DFT (r2SCAN) run on Ag2InSbSe4 [I-4m2, tetragonal] finished: nearest-neighbour In–Se distance = 2.80 angstrom, nearest-neighbour Ag–Se distance = 2.83 angstrom, nearest-neighbour Sb–Se distance = 2.83 angstrom
DFT (r2SCAN) run on CaMgAl [Amm2, orthorhombic] finished: Al–Al nearest-neighbor distance = 2.84 angstrom, nearest-neighbour Mg–Al distance = 2.89 angstrom, nearest-neighbour Ca–Al distance = 3.35 angstrom, Ca–Ca nearest-neighbor distance = 3.37 angstrom
r²SCAN+rVV10 run on Rb2P2S6 [Immm, orthorhombic] finished: nearest-neighbour P–S distance = 1.97 angstrom, nearest-neighbour Rb–S distance = 3.49 angstrom
DFT (r2SCAN) run on La3Tl [Pm-3m, cubic] finished: La–La nearest-neighbor distance = 3.59 angstrom, nearest-neighbour La–Tl distance = 3.59 angstrom
DFT (r2SCAN) run on TiGa3 [I4/mmm, tetragonal] finished: Ga–Ga nearest-neighbor distance = 2.70 angstrom, nearest-neighbour Ti–Ga distance = 2.70 angstrom
DFT (r2SCAN) run on Ta5S8 [P63/mmc, hexagonal] finished: nearest-neighbour Ta–S distance = 2.45 angstrom
DFT (r2SCAN) run on Cu2AgSn [Fm-3m, cubic] finished: nearest-neighbour Cu–Ag distance = 2.73 angstrom, nearest-neighbour Cu–Sn distance = 2.73 angstrom
DFT (r2SCAN) run on KAg2ZnF5 [Immm, orthorhombic] finished: nearest-neighbour Zn–F distance = 1.97 angstrom, nearest-neighbour Ag–F distance = 2.36 angstrom, nearest-neighbour K–F distance = 2.86 angstrom
r²SCAN+rVV10 run on Cs3Ca2PaSe6 [C2/m, monoclinic] finished: nearest-neighbour Pa–Se distance = 2.79 angstrom, nearest-neighbour Ca–Se distance = 2.97 angstrom, nearest-neighbour Cs–Se distance = 3.54 angstrom
r²SCAN+rVV10 run on AgSn3Te4 [I4/mmm, tetragonal] finished: nearest-neighbour Ag–Te distance = 3.03 angstrom, nearest-neighbour Sn–Te distance = 3.09 angstrom
DFT (r2SCAN) run on YMgIn [P-62m, hexagonal] finished: nearest-neighbour Mg–In distance = 2.92 angstrom, nearest-neighbour Y–In distance = 3.23 angstrom
r²SCAN+rVV10 run on Cs2EuAt4 [I4/mmm, tetragonal] finished: nearest-neighbour Eu–At distance = 3.20 angstrom, nearest-neighbour Cs–At distance = 3.82 angstrom
DFT (r2SCAN) run on YZr2Zn [P4mm] finished: nearest-neighbour Zr–Zn distance = 2.89 angstrom, nearest-neighbour Y–Zn distance = 3.09 angstrom, Zr–Zr nearest-neighbor distance = 3.15 angstrom
DFT (r2SCAN) run on BaAg9Zn3 [C2/m] finished: nearest-neighbour Ag–Zn distance = 2.66 angstrom, Zn–Zn nearest-neighbor distance = 2.66 angstrom, Ag–Ag nearest-neighbor distance = 2.82 angstrom, nearest-neighbour Ba–Ag distance = 3.40 angstrom
DFT (r2SCAN) run on Ca2Pd4CuAs3 [P-4m2, tetragonal] finished: nearest-neighbour Pd–As distance = 2.41 angstrom, nearest-neighbour Pd–Cu distance = 2.49 angstrom, nearest-neighbour Ca–As distance = 3.24 angstrom
DFT (r2SCAN) run on VNi4P2 [P42/mnm, tetragonal] finished: nearest-neighbour Ni–P distance = 2.16 angstrom, nearest-neighbour V–P distance = 2.63 angstrom